Ca2Mg3Cu2Ga [Cm]
functional: r²SCAN
bulk modulus: 42 GPa

diamond cubic Si, C interstitial adjacent to Sb on a lattice site
functional: r²SCAN
binding energy (positive if they attract) (Sb_Si(+1) + C_i(+1) → Sb_Si–C_i(+2)): 0.01 eV
binding energy (positive if they attract) (Sb_Si(+1) + C_i(0) → Sb_Si–C_i(+1)): 0.30 eV
binding energy (positive if they attract) (Sb_Si(+1) + C_i(-1) → Sb_Si–C_i(0)): 0.63 eV